{"compound": "Ba3 Lu2 O5 Se1", "space_group": "P4/mmm", "method": "r2SCAN meta-GGA", "volume of the unit cell (Z = 1) [Å³]": 215.4}